r2SCAN+SOC gives InAgCa [I4/mmm, tetragonal] a conventional cell volume (12 atoms) of 314.1 Å³.
HSE06 hybrid DFT predicts that PdAgRb₂Cl₅ [P4/mmm, tetragonal] has a cell volume (9 atoms) of 268.5 Å³.
HSEsol predicts that La6N2Se3S [C2] has a cell volume of 566.8 Å³ and a number of atoms in the cell of 24.
OFR2 gives Co₂Fe₅ [R3̄m, rhombohedral] a volume of the unit cell (hexagonal axes, Z = 3) of 234.4 Å³.
PET-OMat-S (machine-learned potential) gives CoO [P4₂/mmc, tetragonal] (remark: doubtful: it relaxed to a cell whose proportions differ from the given one's by over 8%) a unit cell volume (4 atoms) of 47.79 Å³ and a volume per atom of 11.95 Å³.
DFT (PBE) gives A-La₂O₃ a unit-cell volume of 84.24 Å³ and a number of formula units Z of 1.
r2SCAN meta-GGA predicts that rutile GeO₂ has a unit-cell volume of 55.84 Å³ and a number of formula units Z of 2.
DFT (PBEsol) predicts that MoIr3Ni2 [C2/m] has a unit cell volume (Z = 2) of 158.0 Å³.
mBEEF gives Al₄PAsSb₂ [R3m, rhombohedral] a volume of the unit cell (hexagonal axes, 24 atoms) of 608.2 Å³.
r2SCAN meta-GGA predicts that La2ScRh4Ge3 [P-4m2] has a cell volume of 191.1 Å³ and a number of atoms in the cell of 10.
PET-OMAD-S (machine-learned potential) predicts that Ca₆SiGeN₆ [R3, rhombohedral] has a unit-cell volume (hexagonal axes) of 648.6 Å³ and a number of formula units Z of 3.
r2SCAN meta-GGA predicts that Mn4RhCo3 [I4/mmm] has a volume of the unit cell of 193.9 Å³ and a number of atoms in the cell of 16.
HSE06 hybrid DFT predicts that MgTeSe₄ [P2/c, monoclinic] has a volume of the conventional unit cell (Z = 2) of 323.5 Å³.
DFT (PBEsol) gives InAgSe₂ [R3m, rhombohedral] a volume of the unit cell (hexagonal axes, 12 atoms) of 329.7 Å³.
PET-MAD-S 1.6 (machine-learned potential) gives Cd₄SnSe₅ [I4̄, tetragonal] a cell volume V of 612.4 Å³ and a number of formula units Z of 2.
PET-MAD-S 1.6 (machine-learned potential) gives B₃PSb₂ [I4̄m2, tetragonal] a unit-cell volume (Z = 2) of 188.1 Å³.
PET-MAD-S 1.6 (machine-learned potential) gives InZnAgTi [P4mm, tetragonal] a cell volume V (4 atoms) of 69.45 Å³.
r2SCAN meta-GGA gives AlCoCu₂O₄ [P2/m, monoclinic] a unit cell volume (8 atoms) of 78.56 Å³.
WC gives L12 Au₃Ni a unit-cell volume (4 atoms) of 62.17 Å³.
r2SCAN meta-GGA gives Zr3GeC [Cmcm] a volume of the unit cell of 350.4 Å³ and a number of atoms in the cell of 20.
r2SCAN meta-GGA gives GaMoNb₂C₂ [P6₃/mmc, hexagonal] a conventional cell volume (Z = 2) of 156.6 Å³ and a volume per atom of 13.05 Å³.
DFT (PBE) predicts that NbTaHfC₃ [P3m1, trigonal] has a volume of the unit cell of 69.82 Å³, a number of atoms in the cell of 6 and a volume per atom of 11.64 Å³.
HSE06+D3 gives Ga₃In₅Se₇S [P3m1, trigonal] a cell volume of 443.7 Å³ and a number of formula units Z of 1.
DFT (PBEsol) predicts that HfGeSi₄N₈ [P1, triclinic] has a conventional cell volume of 148.6 Å³ and a number of formula units Z of 1.